DFT results

| crystal | symmetry | system | functional | remark | result |
|---|---|---|---|---|---|
| Ag2O11Ta4 | R-3c | O-site F, Wyckoff position 36f (0.03, 0.28, 0.53), chemical potentials set by the host's decomposition products | r2SCAN with HSE06 band edges | further charges may be stable | E_form at the VBM (q = +1) -1.52 eV; E_form at the VBM (q = 0) 2.61 eV |
| AgAsO4Zn | I-4 | Ag antisite on the Zn site, in equilibrium with the host's decomposition products | r2SCAN with HSE06 band edges | further charges may be stable | E_form at the VBM (q = 0) 1.24 eV; E_form at the VBM (q = -1) 2.62 eV |
| BeHg2Te3 | Cmc21 | Be-site Li, at the allowed chemical potentials that minimize its formation energy | r2SCAN+rVV10 with HSE06 band edges | - | E_form at the VBM (q = 0) 0.76 eV; E_form at the VBM (q = -1) 0.78 eV |
| BaIn2Se4 | Fddd | Mg on In's site, site 32h at 0.09 0.3 0.25, in the growth that favours it most | r2SCAN+rVV10 with HSE06 band edges | further charges may be stable | E_form at the VBM (q = 0) 1.08 eV; E_form at the VBM (q = -1) 1.63 eV |
| BSe3Tl3 | P21/m | Se antisite on the Tl site, Wyckoff position 4f (0.27, 0.56, 0.67), growth conditions most favorable for the defect | r2SCAN+rVV10 with HSE06 band edges | further charges may be stable | E_form at the VBM (q = +1) 0.90 eV; E_form at the VBM (q = 0) 2.13 eV |
| calcium magnesium silicide | Pnma | Ca vacancy, at the allowed chemical potentials that minimize its formation energy | r2SCAN with HSE06 band edges | - | E_form at the VBM (q = 0) 1.57 eV; E_form at the VBM (q = -1) 1.58 eV; E_form at the VBM (q = -2) 1.61 eV |
| Ba3S7Sb2 | C2/c | S vacancy, 8f site at (0.05, 0.25, 0.18), most favorable growth conditions for the defect | r2SCAN+rVV10 with HSE06 band edges | further charges may be stable | E_form at the VBM (q = 0) 0.00 eV; E_form at the VBM (q = -2) 2.82 eV |
| Sr6CaZr(BO3)6 | R-3 | Li on Ca's site, in the growth that favours it most | r2SCAN with HSE06 band edges | further charges may be stable | E_form at the VBM (q = +2) 1.96 eV; E_form at the VBM (q = +1) 1.72 eV; E_form at the VBM (q = 0) 2.70 eV; E_form at the VBM (q = -1) 3.52 eV |
| LiO8Ta3 | C2/c | Li self-interstitial, at the allowed chemical potentials that minimize its formation energy | r2SCAN with HSE06 band edges | further charges may be stable | E_form at the VBM (q = +1) -3.31 eV; E_form at the VBM (q = 0) 1.25 eV |
| BiO7Y3 | P-1 | Bi antisite on the Y site, chemical potentials from equilibrium with the compound's decomposition products, position 2i, (x, y, z) = (0.46, 0.99, 0.25) | r2SCAN with HSE06 band edges | further charges may be stable | E_form at the VBM (q = +2) -2.69 eV; E_form at the VBM (q = +1) -1.04 eV; E_form at the VBM (q = 0) 0.72 eV |
| BiSe3Si | R-3 | Se-site S, at the allowed chemical potentials that minimize its formation energy | r2SCAN+rVV10 with HSE06 band edges | further charges may be stable | E_form at the VBM (q = 0) 0.19 eV |
| wurtzite zinc(II) selenide | P63mc | Zn vacancy, at the allowed chemical potentials that minimize its formation energy | r2SCAN with HSE06 band edges | further charges may be stable | E_form at the VBM (q = +2) 1.82 eV; E_form at the VBM (q = 0) 2.26 eV; E_form at the VBM (q = -1) 2.49 eV; E_form at the VBM (q = -2) 3.38 eV |
| BaO8P2Zn2 | P21/c | O vacancy, Wyckoff position 4e (0.44, 0.65, 0.62), at the chemical potential limit most favorable to the defect | r2SCAN with HSE06 band edges | further charges may be stable | E_form at the VBM (q = +1) -0.90 eV; E_form at the VBM (q = 0) 1.20 eV |
| chalcopyrite zinc tin nitride | - | Sn-site Sb, in equilibrium with the host's decomposition products | r2SCAN with HSE06 band edges | further charges may be stable | E_form at the VBM (q = +1) -0.53 eV; E_form at the VBM (q = 0) 0.64 eV |
| AlBCu2S4 | I-4 | B-site Si, at the allowed chemical potentials that minimize its formation energy | r2SCAN with HSE06 band edges | - | E_form at the VBM (q = +1) -0.24 eV; E_form at the VBM (q = 0) 2.42 eV; E_form at the VBM (q = -1) 4.55 eV |
| AgCuGa2Se2Te2 | C2 | Te vacancy, at the allowed chemical potentials that minimize its formation energy | r2SCAN+rVV10 with HSE06 band edges | - | E_form at the VBM (q = +2) 1.70 eV; E_form at the VBM (q = +1) 2.35 eV; E_form at the VBM (q = -2) 3.36 eV |